GGA-PBEsol predicts that MoTaV6 (P4/mmm, No. 123) has a cell volume of 110.7 Å³ and a number of formula units Z of 1.
r²SCAN gives ThSnGe (Cmcm) a volume of the unit cell (12 atoms) of 309.8 Å³.
GGA-PBEsol predicts that Hg2SeTe (Pmmn) has a unit-cell volume of 199.6 Å³, a number of formula units Z of 2 and a volume per atom of 24.96 Å³.
PBE+D3(BJ) predicts that ReSSe (P-6m2, No. 187) has a volume of the conventional unit cell of 106.9 Å³ and a number of atoms in the cell of 6.
HSE gives Cu2LiPSe4 (I-42m, No. 121) a unit cell volume (16 atoms) of 344.8 Å³ and a volume per atom of 21.55 Å³.
r²SCAN gives In2Te3 (Imm2, No. 44) a cell volume V of 373.5 Å³ and a number of atoms in the cell of 10.
r²SCAN+D3(BJ)-ATM gives CdBe3Se2Te2 (Fmm2, No. 42) a unit-cell volume (32 atoms) of 709.9 Å³.
r²SCAN gives ULu2O6 (Immm, No. 71) a conventional cell volume of 216.5 Å³ and a number of formula units Z of 2.
MACE-MPA-0 (machine-learned potential) predicts that La2CrAlO6 (P4/mmm) (remark: not the ground state) has a conventional cell volume of 116.2 Å³ and a number of formula units Z of 1.
optB88-vdW gives ZnAgRbS2 (Cmme, No. 67) a unit cell volume of 497.9 Å³ and a number of atoms in the cell of 20.
r²SCAN+D3(BJ) gives Ta2HfTe6 (C2/m, No. 12) a volume of the conventional unit cell (Z = 2) of 505.0 Å³.
r²SCAN gives CsK2Ag3C6 (C2/m) a volume of the unit cell (24 atoms) of 633.5 Å³.
GGA-PBEsol gives ferroelectric NbLiO3 (R3c, No. 161) a unit cell volume (hexagonal axes, 30 atoms) of 315.2 Å³.
r²SCAN predicts that LaNi6Cu6 (Immm) has a volume of the unit cell of 328.1 Å³ and a number of formula units Z of 2.
revPBE+D3 gives EuIn2As2 (P63/mmc) a cell volume (10 atoms) of 270.0 Å³.
r²SCAN gives CdAu5 (P-62m, No. 189) a conventional cell volume of 107.2 Å³ and a number of formula units Z of 1.
GGA-PBEsol gives Hg3Sb2 (Pn-3m, No. 224) a cell volume (10 atoms) of 308.6 Å³.
LDA gives fluorite-type CoSi2 a cell volume of 146.7 Å³ and a number of atoms in the cell of 12.
GGA-PBEsol gives CsCl3 (R-3m, No. 166) a unit cell volume (hexagonal axes) of 371.8 Å³, a number of formula units Z of 3 and a volume per atom of 30.98 Å³.
GGA-PBEsol predicts that TiGa (P4/mmm) has a conventional cell volume (Z = 3) of 99.51 Å³ and a volume per atom of 16.59 Å³.
r²SCAN+rVV10 gives HgCuPCl (I41/amd, No. 141) a unit cell volume (Z = 16) of 1718 Å³ and a volume per atom of 26.84 Å³.
GGA-PBEsol gives TlMoOF2 (P4/mmm, No. 123) (remark: doubtful) a volume of the unit cell of 71.10 Å³ and a number of atoms in the cell of 5.
GGA-PBEsol predicts that Si2CSn (Fmm2) has a unit cell volume of 296.3 Å³, a number of formula units Z of 4 and a volume per atom of 18.52 Å³.
r²SCAN gives SiGe5N8 (Cc, No. 9) a cell volume V of 673.2 Å³ and a number of formula units Z of 4.